DFT results

Formula	Space group	System	Theory	Remark	Result
monoclinic CrHfSbO6(10-3) surface	P21/c	-	r²SCAN+U	-	E_surf 1.37 J m⁻²
NaCl-type gadolinium antimonide	-	-	r²SCAN+rVV10	-	Gd 5d orbital occupancy per atom 2.0; Gd 4f orbital occupancy per atom 7.1; Gd 4f-band center vs. E_F (occupied states) -5.56 eV; Sb 5s orbital occupancy per atom 1.5; Sb 5s-band center vs. E_F (occupied states) -8.95 eV; Sb 5p orbital occupancy per atom 3.8
δ-NbN (100)/post-perovskite CaPtO3 (011) interface	-	-	r²SCAN+rVV10	this method failed a lab check: work of separation	ideal work of separation 3.20 J m⁻²
tetragonal Fr2CaBr4	I4/mmm	-	r²SCAN+rVV10	-	Br 4p orbital occupancy per atom 5.8; occupied Br 4p band centre relative to the VBM -0.81 eV
Cu2Cr3TaS8	R-3m	-	SevenNet-0 (machine-learned potential)	not the ground state	average volume per atom 17.7 Å³ per atom
monoclinic InGaZnO4 (IGZO)	P2/m	complex of lithium on the zinc site and tin on the indium site, an ordered alloy	HSE06 hybrid DFT	-	pairing energy (Li_Zn (q = +1) + Sn_In (q = +1) -> (Li_Zn–Sn_In) (q = +2), energy released on pairing) -0.14 eV; pairing energy (Li_Zn (q = 0) + Sn_In (q = +1) -> (Li_Zn–Sn_In) (q = +1), energy released on pairing) -0.05 eV; pairing energy (Li_Zn (q = -1) + Sn_In (q = +1) -> (Li_Zn–Sn_In) (q = 0), energy released on pairing) 0.35 eV
monoclinic ZrWTi2Si4	Pm	-	DFT (PBEsol)	-	lowest zone-centre optic mode frequency (negative when imaginary) 122.3 1/cm
tetragonal MnCo3Al2Ga2	P4mm	-	DFT (PBEsol)	-	average DOS within approximately ±0.4 eV of the Fermi level 0.520 states/eV per atom; spin polarisation near the Fermi level -6.06 %; largest local magnetic moment (spin contribution) 2.292 μB; relative energy vs. the P4/mmm ordering with 8% heteroatomic pairs -11.39 meV per atom